Calculated properties

At the r2SCAN+rVV10 level, Br₄CaNaTl (Imma, #74) shows a volume of the unit cell (Z = 4) of 933.5 Å³.

According to r2SCAN+rVV10, C8H12Li2N2O13 (P21/m) has a volume of the unit cell (74 atoms) of 641.6 Å³ and a volume per atom of 8.670 Å³.

At the MACE-MPA-0 (machine-learned potential) level, Al₃AsPSb (C222₁, #20) shows a unit-cell volume of 579.4 Å³ and a number of atoms in the cell of 24.

According to r²SCAN, AlCrS₄V (Imma, #74) has a volume of the unit cell of 503.2 Å³ and a number of formula units Z of 4.

At the r²SCAN level, Y3NpSb4 (Pm-3m) shows a unit-cell volume (8 atoms) of 241.6 Å³.

At the r²SCAN level, BaPd3As2 (P6/mmm) shows a unit-cell volume of 122.0 Å³, a number of atoms in the cell of 6 and a volume per atom of 20.33 Å³.

According to PET-OMat-S (machine-learned potential), Y4AgHg2In (R-3m) has a volume of the conventional unit cell (hexagonal axes, 24 atoms) of 616.7 Å³.

According to HSEsol, AgAl₇In₈O₂₄ (P6̄m2, #187) has a volume of the unit cell (40 atoms) of 433.2 Å³.